Calculated properties

## CoNiPd4Sn2 (No. 47)
HSE06 results
volume of the unit cell: 121.6 Å³
number of atoms in the cell: 8
volume per atom: 15.21 Å³

## CP2Ru2Sr2 (No. 12)
PBEsol results
volume of the conventional unit cell (14 atoms): 258.8 Å³
volume per atom: 18.49 Å³

## Hg4S5Zn (No. 119)
r2SCAN results
unit cell volume: 492.1 Å³
number of formula units Z: 2

## BaCo3Cu2 (No. 191)
TM results
cell volume V: 91.40 Å³
number of formula units Z: 1

## HgLi8 (No. 139)
PET-OMat-S (machine-learned potential) results
cell volume (18 atoms): 337.3 Å³

## MoSi2-type PdTi2 (No. 139)
vdW-DF3-opt2 results
unit-cell volume (6 atoms): 94.68 Å³
volume per atom: 15.78 Å³

## Ag3BaO10Ta3 (No. 42)
PBE results
cell volume V: 980.6 Å³
number of atoms in the cell: 68

## GeO8Si3 (No. 42)
MACE-MPA-0 (machine-learned potential) results
cell volume: 900.1 Å³
number of formula units Z: 4
volume per atom: 18.75 Å³

## Fr3Cm(PO4)2 (No. 164)
r2SCAN results
volume of the conventional unit cell (14 atoms): 266.4 Å³
volume per atom: 19.03 Å³

## AlAs3Ga3P (No. 156)
r2SCAN results
unit cell volume: 177.2 Å³
number of atoms in the cell: 8

## 2H-CuGaO2 (No. 194)
PBEsol results
unit cell volume: 87.53 Å³
number of formula units Z: 2
volume per atom: 10.94 Å³

## P4Ru6Y (No. 187)
r2SCAN results
unit-cell volume (Z = 1): 153.3 Å³